compound; space group; functional; result
Fe₁₂Ga₂SiGe; I4/mmm; GGA-PBEsol; "conventional cell volume 356.3 Å³; number of formula units Z 2"
LaIr₃; R3̄m; r²SCAN; "conventional cell volume (hexagonal axes) 669.5 Å³; number of formula units Z 9"